[r2SCAN-L] monoclinic cadmium metastannate (P21/m): unit cell volume (10 atoms) = 152.7 Å³